Computed values

| compound | symmetry | system | method | result |
|---|---|---|---|---|
| tetragonal MgZn2WN4 | I-42m | (100) slab, film 4.7 angstroms in thickness | r²SCAN | surface electron affinity 5.04 eV |
| Fm-3m KI(100) on P4/mbm RbAlF4(001) | - | - | r2SCAN+rVV10 | ideal work of separation (W_sep) 0.124 J/m²; shortest nearest-neighbor distance across the interface 3.73 Å; interface dipole barrier 0.600 eV |
| BeCdO2 | I-42d | +2% uniaxial strain along [100] | DD-PBE0 | theoretical energy band gap 3.22 eV |
| monoclinic Li2SrNpCl8 | P2/m | - | HSE | theoretical minimum direct band gap 3.43 eV |